Crystal & Space group & Functional & Maximum ρλ over the transport axes [×10⁻¹⁶ Ω m²] \\
\hline
Cu3Ga & P6_3/mmc & DFT (r2SCAN) & 8.98 \\